[r2SCAN+rVV10] zirconium niobium telluride Zr₂NbTe₆ (C2/m): DOS at EF with SOC = 0.38 per eV per atom
[DD-RSH-CAM] magnesium gallium oxide MgGa₄O₇ (C2/c), Si dopant on a Ga site, site 8f at 0.15 0.08 0.83 (remark: further charges may be stable): (+1/-1) charge transition level above the VBM = 6.40 eV, (+1/-1) charge transition level below the CBM = 0.09 eV
[DFT-r2SCAN] manganese arsenide Mn₅As₄ (Cmc2₁): number of 3d electrons per manganese atom in filled states = 5.5, occupied Mn 3d band center relative to the Fermi level = -3.26 eV, number of 4s electrons per arsenic atom in filled states = 1.7, occupied As 4s band center relative to the Fermi level = -11.40 eV, number of 4p electrons per arsenic atom in filled states = 4.2, occupied As 4p band center relative to the Fermi level = -3.46 eV
[r2SCAN+rVV10] rhombohedral KPrO₂(0001)/tetragonal SnO₂(100): W_sep = 0.522 J m-2, shortest distance across the interface = 2.79 Å, interfacial dipole energy = -3.93 eV
[r2SCAN+rVV10 with HSE06 band edges] Na2AuSb (Cmcm), interstitial Sb: number of unpaired electrons in the +1 charge state = 0.00, number of unpaired electrons in the 0 charge state = 1
[DFT-r2SCAN] Fe2TiAl (Fm-3m): calculated density = 6.38 g/cm³, formation energy with respect to competing phases = 43 meV per atom, total DOS at the Fermi energy = 0.78 per eV per atom
[DFT-r2SCAN] Zr-Cu-Ga compound ZrCu₄Ga (F-43m): average Bader volume of Zr = 14.1 Å³, average Bader volume of Cu = 13.0 Å³, average Bader volume of Ga = 16.3 Å³
[DFT-r2SCAN] CdMgSeS (Pca2₁): net magnetic moment μ = 0.00 Bohr magnetons per atom
[r2SCAN + spin-orbit coupling] rubidium aluminum molybdenum oxide RbAlMo₂O₈ (P-3m1): valence-band spin splitting = 0.00 meV, α (VB spin splitting) = 0.00 eV Å, energy separation of the spin-split conduction bands = 0.00 meV, spin-splitting parameter α of the conduction band = 0.00 eV Å
[r2SCAN with HSE06's shift] non-crystalline In₀.₆₂Al₀.₃₈O₁.₅ (remark: a learned potential made the glass): real part of the refractive index at 633 nm = 1.944
[r2SCAN+rVV10] Sn3AsSCl (P21/m): ε″ (interband, 3 eV) = 14, ε″ (interband, 5 eV) = 8.2
[r2SCAN+rVV10 with HSE06 band edges] W₀.₇₅Mo₀.₂₅Se₂/HfS₂ vdW heterojunction (remark: this method failed a lab check: barrier for holes): band offset VBM(HfS₂) − VBM(Mo₀.₂₅W₀.₇₅Se₂) = -1.49 eV
[DFT-HSE06] Hf-Ru-Rh-Ga compound HfRuRhGa (F-43m), +4.5% biaxial strain in the (001) plane, other dimensions held (remark: without LO-TO splitting): highest optical phonon frequency at Γ = 203 cm-1
[r2SCAN shifted to the HSE06 gap] Cs2PtH6 (Fm-3m): E_onset (direct absorption, α = 10/μm) = 5.29 eV, 589 nm absorption coefficient due to k-conserving transitions = 0.00 per μm, ideal solar cell efficiency for a 0.5 μm thick absorber with direct absorption only = 0.0 %
[DFT-r2SCAN] BaLaPt2 (R-3m): EFG Vzz (Ba) = -4.20 ×10²¹ V/m², electric field gradient asymmetry η at the barium nucleus = 0.00, magnitude of the Ba quadrupole coupling constant = 24.0 MHz, highest ν_NQR(Ba) = 12.0 MHz, EFG Vzz (La) = 2.95 ×10²¹ V/m², electric field gradient asymmetry η at the lanthanum nucleus = 0.00
[DFT-HSE06] In2HfI2Br4 (C2/m): theoretical lowest direct bandgap = 3.14 eV, theoretical band gap in the presence of spin-orbit coupling = 2.82 eV, theoretical lowest direct bandgap including spin-orbit interaction = 3.07 eV
[PBEsol+DMFT] Fe-Sn compound FeSn (Cmmm): largest paramagnetic-state d-shell local moment at long times = 1.365 Bohr magnetons, largest instantaneous d-shell magnetic moment = 2.078 Bohr magnetons, QP mass enhancement = 3.348
[mBEEF] lanthanum platinum arsenide LaPtAs (P6₃/mmc): enthalpy of formation = -1.48 eV per atom
[DD-r2SCANH] CaSr3S4 (P4/mmm): theoretical minimum direct band gap = 4.266 eV
[r2SCAN shifted to the HSE06 gap] AgBSe₂ (C2/c): theoretical absorption onset relative to the band gap = 0.54 eV, E_onset (direct absorption, α = 10/μm) = 2.76 eV, 589 nm absorption coefficient due to k-conserving transitions = 0.00 per μm, ideal solar cell efficiency for a 0.5 μm thick absorber with direct absorption only = 12.7 %
[DFT-r2SCAN] titanium nickel boride Ti₂NiB₂ (Cmmm): elastic tensor component C11 = 467 GPa, elastic tensor component C12 = 73.0 GPa, elastic tensor component C13 = 138 GPa, elastic tensor component C22 = 409 GPa, elastic tensor component C23 = 135 GPa, elastic tensor component C33 = 356 GPa
[DFT-r2SCAN] Pd-Ag-Au compound Pd₄Ag₂Au₅ (P-1): Pd 4d PDOS at EF (states/eV/Pd atom) = 0.32, Ag 4d PDOS at EF (states/eV/Ag atom) = 0.044, Au 5d PDOS at EF (states/eV/Au atom) = 0.079
[DFT-r2SCAN] Mg2PdCu (P4/mmm): bulk resistivity times mean free path along the axis where the product is largest = 9.27 ×10⁻¹⁶ Ω m²
[r2SCAN with HSE06's shift] non-crystalline Ga₁₂Ge₂₄Se₆₄ (remark: a learned potential made the glass): real part of the refractive index at 1550 nm = 2.507
[DFT-r2SCAN] Sr2Rh5B4 (Fmmm) (remark: without LO-TO splitting): highest optical phonon frequency at Γ = 668 cm-1
[r2SCAN+rVV10] La₅GeS₄ (I4/m): average interband contribution to Im(ε) in the 800–2500 nm range = 5.1
[DFT-r2SCAN] ReFeP (Pnma): average Bader volume of Re = 13.9 Å³, average Bader volume of Fe = 9.2 Å³, average Bader volume of P = 11.7 Å³
[DFT-r2SCAN] calcite-type InBO3 (R-3c), (01-12) surface, ending in half a plane of BO over O: theoretical band gap at the surface = 2.64 eV
[r2SCAN+rVV10] strontium lanthanum bismuth oxide Sr₄La₂Bi₃O₂ (I4/mmm): EFG Vzz (Sr) = 4.71 ×10²¹ V/m², electric field gradient asymmetry η at the strontium nucleus = 0.96, magnitude of the Sr quadrupole coupling constant = 34.8 MHz, highest ν_NQR(Sr) = 5.33 MHz, EFG Vzz (La) = -17.2 ×10²¹ V/m², electric field gradient asymmetry η at the lanthanum nucleus = 0.00
[DFT-r2SCAN] LaCuMgSe3 (P21/m), (001) surface, ending in Se over MgSe: mean of the two principal surface stresses (tension positive) = 2.0 N/m
[r2SCAN+U+rVV10 shifted to the HSE06 gap] cesium vanadium bromide CsVBr₃ (P6₃/mmc): ordinary refractive index at 589 nm = 1.86, refractive index n in the crystallographic c direction at λ = 589 nm = 1.90
[DFT-r2SCAN] Ca-Pd-Zn-Al compound Ca₂Pd₃ZnAl₄ (P-4m2): bare plasma frequency ωpl = 5.35 eV, vF,rms = 6.57 ×10⁵ m/s, resistivity–mean free path product (ρλ) = 11.9 ×10⁻¹⁶ Ω m², smallest intraband plasma frequency = 4.36 eV, maximum plasma energy ħω_p = 5.78 eV, resistivity scaling figure of merit ρλ for the best axis = 9.96 ×10⁻¹⁶ Ω m²